Simulation summary

Calculations on Ti$_{3}$Mn$_{2}$Ag (space group P4/mmm) with DFT-r2SCAN yield a superconducting temperature at other mu star (0.10) of 0.15 K and a superconducting temperature at other mu star (0.16) of 0.00 K. Calculations on Pd$_{2}$B (space group Pnnm) with DFT-r2SCAN yield a superconducting temperature at other mu star (0.10) of 0.15 K and a superconducting temperature at other mu star (0.16) of 0.00 K.